CsRb2Au3P2 (space group R-3m)
functional: r²SCAN+rVV10
electrons per atom (filled shells, Cs 5p): 6.0
band centre from the valence band top (filled shells, Cs 5p): -9.47 eV
electrons per atom (filled shells, Rb 4p): 6.0
band centre from the valence band top (filled shells, Rb 4p): -11.83 eV
electrons per atom (filled shells, Au 5d): 9.7
band centre from the valence band top (filled shells, Au 5d): -3.74 eV

CoPdTe4 (space group C2/m)
functional: r²SCAN+rVV10
electrons per atom (filled shells, Co 3d): 8.0
band centre from the Fermi level (filled shells, Co 3d): -1.69 eV
electrons per atom (filled shells, Pd 4d): 9.1
band centre from the Fermi level (filled shells, Pd 4d): -3.90 eV
electrons per atom (filled shells, Te 5s): 1.9
band centre from the Fermi level (filled shells, Te 5s): -11.61 eV

K4La3YTe8 (space group R-3m)
functional: r²SCAN+rVV10
electrons per atom (filled shells, K 3p): 6.0
band centre from the valence band top (filled shells, K 3p): -13.44 eV
electrons per atom (filled shells, La 5d): 1.8
electrons per atom (filled shells, La 4f): 0.2
band centre from the valence band top (filled shells, La 4f): -0.76 eV
electrons per atom (filled shells, Y 4d): 1.8

Ba2GaNbO6 (space group Fm-3m)
functional: DFT (r2SCAN)
electrons per atom (filled shells, Nb 4d): 2.7
band centre from the valence band top (filled shells, Nb 4d): -3.27 eV
electrons per atom (filled shells, O 2p): 5.1
band centre from the valence band top (filled shells, O 2p): -1.85 eV

Ba2SrBiO6 (space group P2_1/c)
functional: DFT (r2SCAN)
electrons per atom (filled shells, O 2p): 5.1
band centre from the Fermi level (filled shells, O 2p): -1.22 eV

FrCuO (space group Cmcm)
functional: r²SCAN+rVV10
electrons per atom (filled shells, Cu 3d): 9.6
band centre from the valence band top (filled shells, Cu 3d): -2.40 eV
electrons per atom (filled shells, O 2p): 5.2
band centre from the valence band top (filled shells, O 2p): -3.72 eV

Cs2UNpS4 (space group P2/m)
functional: r²SCAN+rVV10
electrons per atom (filled shells, Np 5f): 4.1
band centre from the Fermi level (filled shells, Np 5f): -1.38 eV
electrons per atom (filled shells, S 3p): 4.7
band centre from the Fermi level (filled shells, S 3p): -3.90 eV

TlSnAsSe3 (space group P21/m)
functional: r²SCAN+rVV10
electrons per atom (filled shells, As 4s): 1.9
band centre from the valence band top (filled shells, As 4s): -10.39 eV
electrons per atom (filled shells, As 4p): 2.7
electrons per atom (filled shells, Se 4p): 4.4
band centre from the valence band top (filled shells, Se 4p): -3.02 eV

Ca2Cu3Ga6 (space group P-62m)
functional: DFT (r2SCAN)
electrons per atom (filled shells, Cu 3d): 9.7
band centre from the Fermi level (filled shells, Cu 3d): -3.45 eV
electrons per atom (filled shells, Ga 4s): 1.2
band centre from the Fermi level (filled shells, Ga 4s): -6.21 eV
electrons per atom (filled shells, Ga 4p): 2.4
band centre from the Fermi level (filled shells, Ga 4p): -3.10 eV

CaInGa6 (space group Pmm2)
functional: DFT (r2SCAN)
electrons per atom (filled shells, In 5s): 1.4
band centre from the Fermi level (filled shells, In 5s): -4.26 eV
electrons per atom (filled shells, In 5p): 1.6
band centre from the Fermi level (filled shells, In 5p): -3.32 eV
electrons per atom (filled shells, Ga 4s): 1.1
band centre from the Fermi level (filled shells, Ga 4s): -6.00 eV

HgMnIO6 (space group C2)
functional: DFT (r2SCAN)
electrons per atom (filled shells, O 2p): 4.9
band centre from the Fermi level (filled shells, O 2p): -4.31 eV

C26H22Cu3N8O10 (space group P-1)
functional: r²SCAN+rVV10
electrons per atom (filled shells, Cu 3d): 9.5
band centre from the valence band top (filled shells, Cu 3d): -1.53 eV
electrons per atom (filled shells, C 2p): 2.3
band centre from the valence band top (filled shells, C 2p): -6.14 eV
electrons per atom (filled shells, O 2p): 4.8
band centre from the valence band top (filled shells, O 2p): -4.28 eV